compound & symmetry & case & method & remark & result \\
\hline
CsCl-type TiRu & - & - & DFT-PBEsol & - & average linear thermal expansion coefficient at 300 K 6.432 10⁻⁶/K; mode-averaged Grüneisen parameter at T = 300 K 1.681; C$_P$(T = 300 K) 46.18 J/(mol K); entropy at 298.15 K 52.24 J/(mol K) \\
BaNiRhSb2 & I-4m2 & - & DFT-r2SCAN & - & energy above the convex hull 64 meV per atom; cohesion energy 4.09 eV per atom; DOS(E$_F$) 0.75 per eV per atom; bare electronic specific heat coefficient γ 8.80 mJ/(mol K²); volumetric mass density 7.48 g/cm3; formation energy per atom including spin-orbit coupling -0.644 eV per atom \\
InTiSe$_2$ & R$\bar{3}$m, #166 & - & DFT-r2SCAN & - & energy above the convex hull 47 meV per atom; cohesion energy 4.01 eV per atom; DOS(E$_F$) 0.56 per eV per atom; bare electronic specific heat coefficient γ 5.28 mJ/(mol K²); volumetric mass density 5.42 g/cm3 \\
FeCo$_7$ & Fm$\bar{3}$m, #225 & temperature: 300 & self-consistent phonons (a learned potential corrected by r2SCAN, on DFT's structure as the potential relaxed it when warm) & - & vibrational entropy at 300 K from SCPH with an r2SCAN-corrected machine-learning potential 220.0 J/(mol K); minimum T with no imaginary phonon modes (SCPH + r²SCAN-corrected MLIP) 0.0 K; degree of anharmonicity σ at 300 K from SCPH with a machine-learned potential corrected to r2SCAN, neglecting zero-point vibrations 0.15 \\
non-crystalline Si$_{0.68}$Ba$_{0.16}$Al$_{0.1}$P$_{0.06}$O$_x$ & - & - & r2SCAN+rVV10 & a learned potential made the glass & phonon entropy at 300 K 1.97 k_B per atom; zero-point vibrational energy (ZPVE) 96.4 meV per atom \\
non-crystalline Nb$_{0.73}$Ge$_{0.27}$O$_x$ & - & - & r2SCAN+rVV10 & a learned potential made the glass & phonon entropy at 300 K 2.36 k_B per atom; zero-point vibrational energy (ZPVE) 73.6 meV per atom \\
HfZrV$_6$N$_8$ & Fmmm, #69 & - & PBEsol+DMFT & - & Sommerfeld coefficient 45.25 mJ/(mol K²) \\
Rh5Ir4Pt & P4/mmm & - & DFT-r2SCAN & - & energy above the convex hull 9 meV per atom; cohesion energy 6.16 eV per atom; DOS(E$_F$) 1.09 per eV per atom; bare electronic specific heat coefficient γ 25.7 mJ/(mol K²); volumetric mass density 17.46 g/cm3; formation energy per atom including spin-orbit coupling -0.038 eV per atom \\
Sm2TbIn3Te6 & C2/m & - & r2SCAN+rVV10 & 4f levels left out & energy above the convex hull 27 meV per atom; DOS(E$_F$) 0.02 per eV per atom; bare electronic specific heat coefficient γ 0.6 mJ/(mol K²); volumetric mass density 6.42 g/cm3; formation energy per atom including spin-orbit coupling -1.135 eV per atom \\
Ti$_4$TaRh$_5$ & P4/mmm, #123 & - & DFT-r2SCAN & - & energy above the convex hull 36 meV per atom; cohesion energy 6.13 eV per atom; DOS(E$_F$) 0.69 per eV per atom; bare electronic specific heat coefficient γ 16.4 mJ/(mol K²); volumetric mass density 9.88 g/cm3; formation energy per atom including spin-orbit coupling -0.738 eV per atom \\
HfZrC & Imma & - & r2SCAN, harmonic, at constant volume & - & r2SCAN harmonic phonon heat capacity at 298 K 61.2 J/(mol K) \\
LaCo$_2$Al & P6$_3$/mmc, #194 & - & DFT-r2SCAN & - & energy above the convex hull 87 meV per atom; cohesion energy 4.46 eV per atom; DOS(E$_F$) 0.59 per eV per atom; bare electronic specific heat coefficient γ 5.60 mJ/(mol K²); volumetric mass density 5.95 g/cm3 \\
non-crystalline HfAlO$_x$ (Hf:Al = 84:16) & - & - & r2SCAN+rVV10 & a learned potential made the glass & phonon entropy at 300 K 2.30 k_B per atom; zero-point vibrational energy (ZPVE) 71.1 meV per atom \\
Ni3Cu & P-6m2 & - & DFT-r2SCAN & - & energy above the convex hull 37 meV per atom; cohesion energy 4.43 eV per atom; DOS(E$_F$) 0.85 per eV per atom; bare electronic specific heat coefficient γ 8.04 mJ/(mol K²); volumetric mass density 9.24 g/cm3 \\
CaAgSn$_2$ & Cmcm, #63 & - & DFT-r2SCAN & - & energy above the convex hull 64 meV per atom; cohesion energy 3.23 eV per atom; DOS(E$_F$) 0.36 per eV per atom; bare electronic specific heat coefficient γ 3.36 mJ/(mol K²); volumetric mass density 6.38 g/cm3; formation energy per atom including spin-orbit coupling -0.360 eV per atom \\
TaPd & P4/mmm & - & PET-OMAD-S (machine-learned potential) & - & lowest zone-center optical phonon frequency (negative if imaginary) 123.8 cm^-1; average linear thermal expansion coefficient at 300 K 11.08 10⁻⁶/K; α$_{⊥c}$(300 K) 12.86 10⁻⁶/K; linear expansion coefficient α$_{∥c}$ at 300 K 7.503 10⁻⁶/K; mode-averaged Grüneisen parameter at T = 300 K 2.541; C$_P$(T = 300 K) 49.28 J/(mol K) \\
MgCd3Te4 & Amm2 & - & r2SCAN+rVV10 & - & heat capacity at constant volume (50 K) 98.4 J/(mol K); heat capacity at constant volume (100 K) 154.4 J/(mol K); heat capacity at constant volume (200 K) 185.6 J/(mol K); heat capacity at constant volume (298 K) 192.8 J/(mol K); heat capacity at constant volume (600 K) 197.6 J/(mol K); heat capacity at constant volume (1000 K) 199.2 J/(mol K) \\
KNa$_{11}$Al$_4$F$_{24}$ & R3, #146 & - & a learned potential, harmonic, at constant volume, without any electrons' part, on a structure that the potential relaxed and DFT didn't & - & harmonic phonon heat capacity at 298 K calculated with a machine-learned potential 828 J/(mol K) \\
YNb2O6 & C2/m & (010) surface, 3.8 Å film & PBEsol+DMFT & - & Sommerfeld coefficient 10.368 mJ/(mol K²) \\
Zr4Nb4Al3Ga & Amm2 & - & PBEsol+DMFT & - & Sommerfeld coefficient 27.08 mJ/(mol K²) \\
Sc$_5$HfGa$_6$ & Immm, #71 & - & DFT-r2SCAN & - & energy above the convex hull 99 meV per atom; cohesion energy 4.20 eV per atom; DOS(E$_F$) 0.43 per eV per atom; bare electronic specific heat coefficient γ 12.4 mJ/(mol K²); volumetric mass density 6.14 g/cm3; formation energy per atom including spin-orbit coupling -0.571 eV per atom \\
Cu2HgSnTe3S & Cm, No. 8 & - & r2SCAN, harmonic, at constant volume & - & r2SCAN harmonic phonon heat capacity at 298 K 192.0 J/(mol K) \\
LaBS$_3$ & P2$_1$/m, #11 & - & DFT-r2SCAN & - & vibrational entropy at 50 K 18.5 J/(mol K); vibrational entropy at 100 K 51.5 J/(mol K); vibrational entropy at 200 K 104.5 J/(mol K); vibrational entropy at 298 K 142.5 J/(mol K); vibrational entropy at 600 K 220.0 J/(mol K); vibrational entropy at 1000 K 281.0 J/(mol K) \\
CaNi$_3$B$_2$ & P6$_4$22, #181 & - & DFT-r2SCAN & - & energy above the convex hull 21 meV per atom; cohesion energy 5.10 eV per atom; DOS(E$_F$) 0.30 per eV per atom; bare electronic specific heat coefficient γ 4.26 mJ/(mol K²); volumetric mass density 6.13 g/cm3 \\